Computed values

BaAlGeF (space group No. 129), 600 K
functional: r2SCAN meta-GGA
κ$_L$: 2.8 W/mK
κ$_{lat}$ without phonon-isotope scattering: 2.8 W/mK
κ$_L$ at 100 nm grain size: 2.2 W/mK
lattice thermal diffusivity (D$_{lat}$): 1.5 mm²/s
volumetric specific heat at constant volume: 1.84 MJ/(m³ K)
anharmonic phonon line width in % of frequency (heat-capacity-weighted average): 3.1

BaSiAs$_2$ (space group No. 122), 300 K
functional: r²SCAN+rVV10
a-axis lattice thermal conductivity: 2.1 W/mK
κ$_L$ along b: 2.1 W/mK
c-axis lattice thermal conductivity: 1.1 W/mK

MgAl$_2$TeSe$_3$ (space group No. 1), 300 K
functional: r²SCAN+rVV10
κ$_L$: 7.3 W/mK
κ$_{lat}$ without phonon-isotope scattering: 7.5 W/mK
κ$_L$ at 100 nm grain size: 3.9 W/mK
lattice thermal diffusivity (D$_{lat}$): 5.2 mm²/s
volumetric specific heat at constant volume: 1.40 MJ/(m³ K)
anharmonic phonon line width in % of frequency (heat-capacity-weighted average): 0.75

LaCrO4(OH) (space group P2_1/c), 300 K
functional: r2SCAN meta-GGA
c-axis lattice thermal conductivity: 1.6 W/mK